Simulation summary

MnGa in I41/amd by r²SCAN -> bulk modulus K 110 GPa